DFT results

Sr₃Ga₃SbSi₂O₁₄ (space group P321) by DFT-r2SCAN => mean α_L (100 K) 3.1 ppm/°C, mean α_L (200 K) 5.1 ppm/°C, mean α_L (300 K) 6.2 ppm/°C, mean α_L (400 K) 6.9 ppm/°C, mean α_L (500 K) 7.3 ppm/°C, mean α_L (700 K) 7.8 ppm/°C
famatinite (Cu₃SbS₄) by DFT-r2SCAN => mean α_L (100 K) 5.4 ppm/°C, mean α_L (200 K) 10.2 ppm/°C, mean α_L (300 K) 11.7 ppm/°C, mean α_L (400 K) 12.4 ppm/°C, mean α_L (500 K) 12.7 ppm/°C, mean α_L (700 K) 13.2 ppm/°C
zinc-blende indium monoarsenide (space group F-43m) by r2SCAN+rVV10 => mean α_L (100 K) 2.1 ppm/°C, mean α_L (200 K) 4.3 ppm/°C, mean α_L (300 K) 4.9 ppm/°C, mean α_L (400 K) 5.1 ppm/°C, mean α_L (500 K) 5.3 ppm/°C, mean α_L (700 K) 5.4 ppm/°C [measured: linear thermal expansion coefficient 4.52 10⁻⁶/K (zincblende, 300 K)]
LaNiSn2 (space group Cmcm) by DFT-r2SCAN => mean α_L (1000 K) 12.6 ppm/°C
ordered Mg₀.₅Cd₀.₅Te (space group R3m) by r2SCAN+rVV10 => mean α_L (100 K) 1.5 ppm/°C, mean α_L (200 K) 4.2 ppm/°C, mean α_L (300 K) 4.9 ppm/°C, mean α_L (400 K) 5.1 ppm/°C, mean α_L (500 K) 5.3 ppm/°C, mean α_L (700 K) 5.4 ppm/°C
CrB-type VB (space group Cmcm) by DFT-r2SCAN => mean α_L (100 K) 1.1 ppm/°C, mean α_L (200 K) 3.6 ppm/°C, mean α_L (300 K) 5.2 ppm/°C, mean α_L (400 K) 6.1 ppm/°C, mean α_L (500 K) 6.6 ppm/°C, mean α_L (700 K) 7.2 ppm/°C